First-principles data

| Crystal | Space group | Theory | Result |
|---|---|---|---|
| Ba3Ir2Ga3 | No. 63 | DFT-r2SCAN | modulus of elasticity in shear 14.2 GPa; Young's modulus 38.2 GPa; Poisson ratio (ν) 0.35; mass density 7.72 g/cc; inverse volume compressibility 36.7 GPa; universal anisotropy index A^U 0.93 |
| Cs4P2S9 | C2/c | r2SCAN+rVV10 | E_hull 0.0 meV per atom; cohesion energy 3.50 eV per atom; mass density 3.19 g/cc |